DFT results

compound; symmetry; system; functional; result
BiPr2O2; I4/mmm; (001) slab, terminated by a half layer of Bi over Pr; r²SCAN; outer atoms move out from slab middle (Bi) -0.17 Å
AlY5Te4; I4/m; (110) slab, terminated by Te over Y and Te; r²SCAN+rVV10; outer atoms move out from slab middle (Te) 0.16 Å